- Hf1 N5 W4 in No. 166: r2SCAN volume of the conventional unit cell (hexagonal axes, Z = 3) 312.9 Å³
- Br1 Cl3 Mo1 in No. 71: r2SCAN+rVV10 volume of the unit cell (20 atoms) 484.2 Å³, volume per atom 24.21 Å³
- rhombohedral BaTiO3 in No. 160: PBEsol cell volume (hexagonal axes, 15 atoms) 190.4 Å³, volume per atom 12.69 Å³
- Cu1 Ni3 Sn2 in No. 187: LDA cell volume 80.19 Å³, number of formula units Z 1
- Ru7 W6 in No. 166: PET-OMat-S (machine-learned potential) cell volume V (hexagonal axes, 39 atoms) 590.6 Å³
- Be3 Te4 Zn1 in No. 215: r2SCAN unit-cell volume (Z = 1) 192.8 Å³, volume per atom 24.10 Å³
- D019 AlZr3: PBEsol unit cell volume 163.0 Å³, number of atoms in the cell 8
- Mg2 Ni1 in No. 225: LDA unit cell volume 215.2 Å³, number of atoms in the cell 12
- Ag2 Pd5 Pt1 in No. 71: PET-MAD-S 1.6 (machine-learned potential) cell volume V 247.4 Å³, number of atoms in the cell 16
- VCrAs2 in Pmc21: MACE-MPA-0 (machine-learned potential) volume of the conventional unit cell 121.1 Å³, number of atoms in the cell 8
- Mo1 O8 Ti1 V2 in No. 71: r2SCAN unit cell volume 248.5 Å³, number of atoms in the cell 24
- In1 N4 Sc3 in No. 221: PBEsol volume of the conventional unit cell 92.13 Å³, number of atoms in the cell 8